Computed values

According to r2SCAN+U, AgZnNi2F8 (C2/m, no. 12) has a mean-field critical temperature of 72 K, a paramagnetic Curie temperature θp of -76 K, an energy width of the spin-wave spectrum of 66 meV and a maximum spin-wave velocity of 1.8 km/s.

At the r2SCAN level, LaMgCo (P-1, no. 2) shows a mean-field critical temperature of 420 K, a paramagnetic Curie temperature θp of 420 K and an energy width of the spin-wave spectrum of 396 meV.

At the r2SCAN level, SrY2IrO6 (P21/c, no. 14) shows a mean-field critical temperature of 24 K, a paramagnetic Curie temperature θp of -19 K, an energy width of the spin-wave spectrum of 15 meV, a maximum spin-wave velocity of 10 km/s and a magnon velocity (minimum) of 1.1 km/s.

According to r2SCAN, Ba4ScRe2O12 (R-3m, no. 166) has a mean-field critical temperature of 185 K, a paramagnetic Curie temperature θp of 185 K and an energy width of the spin-wave spectrum of 311 meV.

At the r2SCAN level, Ta4Mo3Fe (Pmmm, no. 47) shows a mean-field critical temperature of 342 K.